First-principles data

According to r2SCAN+rVV10, BiAg3Cl7 (space group Cm) has a theoretical Eg of 0.33 eV. At the r2SCAN level, SnRh2Y6 (space group Immm) shows a 450 nm reflectance of 48 %, a 550 nm reflectance of 52 %, a 633 nm reflectance of 51 % and a 650 nm reflectance of 51 %. At the r2SCAN level, GaInTi6 (space group P-6m2) shows a L* value of 78, a CIELAB a* of 3, a b* (CIELAB color) of 2 and a chroma in the CIE L*a*b* colour space of 3. According to r2SCAN with HSE06 band edges, Pm on Ba's site in Ba5V3O12F (space group P63/m) (site 4f at 1/3 2/3 0.0) (remark: further charges may be stable) has a zero-phonon energy for hole capture at a centre of charge 0 of 4.75 eV, a Franck–Condon relaxation energy on hole trapping by the 0 charge state of 0.45 eV, an average phonon energy ⟨ħω⟩ for hole trapping at a defect of charge 0 of 75 meV, a Huang–Rhys factor S (lower bound, hole capture, q = 0) of 5.9 and an emission maximum assuming radiative hole capture by a center of charge 0 of 4.31 eV.